First-principles data

crystal, symmetry, theory, result
monoclinic ScAgTeSe, P2/m, DFT (PBEsol), unit cell volume 185.7 Å³; number of atoms in the cell 8
NaMnF4, P-1, DFT (PBE), unit cell volume 259.4 Å³; number of atoms in the cell 18; volume per atom 14.41 Å³
Ga3TeSe2, Cm, PBE+D3(BJ), cell volume 632.0 Å³; number of formula units Z 4
cubic Sr2InTaO6, Fm-3m, DFT-LDA, unit cell volume (Z = 4) 530.4 Å³; volume per atom 13.26 Å³
TlZrS2, R-3m, r2SCAN meta-GGA, cell volume (hexagonal axes) 314.8 Å³; number of atoms in the cell 12; volume per atom 26.23 Å³
stibnite (Sb2S3), Pnma, r²SCAN+rVV10, conventional cell volume (20 atoms) 523.0 Å³
orthorhombic ReRh2, Cmcm, r2SCAN meta-GGA, unit-cell volume 166.5 Å³; number of atoms in the cell 12
tetragonal YScInN3, I4mm, PET-OMat-S+D3(BJ) (machine-learned potential), cell volume 154.3 Å³; number of formula units Z 2
rhombohedral AlSiTe, R-3m, rev-vdW-DF2, unit-cell volume (hexagonal axes) 491.6 Å³; number of atoms in the cell 18
monoclinic FeCu2Co2Pt4, Cm, r2SCAN meta-GGA, cell volume 241.2 Å³; number of formula units Z 2
CsMn4S8, R-3m, r²SCAN+rVV10, unit cell volume (hexagonal axes) 1009 Å³; number of atoms in the cell 39
tetragonal Ag2ZnO4, I41/amd, r²SCAN+U, volume of the unit cell 366.5 Å³; number of atoms in the cell 28
hexagonal LaPtSb, P63mc, r²SCAN+rVV10, cell volume 150.7 Å³; number of formula units Z 2
orthorhombic Ge2Si11C, Imm2, DFT (PBEsol), conventional cell volume (Z = 2) 523.7 Å³
fluorite-type CoSi2, Fm-3m, PET-MAD-S 1.6 (machine-learned potential), unit cell volume 149.7 Å³; number of formula units Z 4
Ta3Ge, Pnma, r2SCAN meta-GGA, volume of the conventional unit cell 277.0 Å³; number of atoms in the cell 16; volume per atom 17.31 Å³
tetragonal Zn2SnSiN4, I-4, PET-MAD-S 1.6 (machine-learned potential), unit cell volume 188.4 Å³; number of formula units Z 2
tetragonal LaPt3Ge, P4mm, r2SCAN meta-GGA, unit-cell volume 96.75 Å³; number of formula units Z 1
orthorhombic Pd4NiAuSn2, Pmmm, HISS, unit cell volume (Z = 1) 125.4 Å³; volume per atom 15.68 Å³
SrSnC, P4/nmm, HSE12s, cell volume 139.1 Å³; number of atoms in the cell 6
tetragonal BiOI, P4/nmm, PBE+D3(BJ), cell volume (6 atoms) 146.0 Å³; volume per atom 24.33 Å³
γ-PdCl2, P21/c, r²SCAN+rVV10, volume of the conventional unit cell 130.0 Å³; number of formula units Z 2
monoclinic Sc2O3, C2/m, DFT-LDA, unit cell volume 230.3 Å³; number of formula units Z 4
KFeO3, R-3, r2SCAN meta-GGA, "unit cell volume (hexagonal axes, 30 atoms) 390.6 Å³"